Calculations on Ca5MgAg4 [P4/mmm] with r²SCAN yield an enthalpy of formation of -0.23 eV/atom. Calculations on Pd₃Au₂Al₂ [C2/m] with r²SCAN yield an enthalpy of formation of -0.56 eV/atom. Calculations on Ca4GaSnN2 [Amm2] with r²SCAN yield an enthalpy of formation of -0.83 eV/atom. With r²SCAN+U, we obtain for Mn₂FeV₃(PO₄)₆ [P1] an enthalpy of formation of -2.44 eV/atom.